r2SCAN+D3(BJ) gives simple cubic arsenic a volume of the conventional unit cell (1 atom) of 19.43 Å³ and a volume per atom of 19.43 Å³.

r2SCAN meta-GGA predicts that Ca2MgF6 (space group I4/mmm) has a unit cell volume (18 atoms) of 219.9 Å³.

PET-OMAD-S (machine-learned potential) gives CuAu-ordered Ga2AsP a unit cell volume of 85.48 Å³ and a number of formula units Z of 1.

r2SCAN+SOC gives NaLiCdSnTe4 (space group I-4) a unit cell volume of 573.4 Å³, a number of atoms in the cell of 16 and a volume per atom of 35.84 Å³.